We ran AM05 on ordered FeSn$_{1.5}$Si$_{0.5}$ [I4mm, No. 107] (remark: doubtful: it includes the strain energy of another functional's geometry) and found that its FeSi$_2$–FeSn$_2$ mixing energy (P4/mmm endmembers as reference) is 113.6 meV per atom.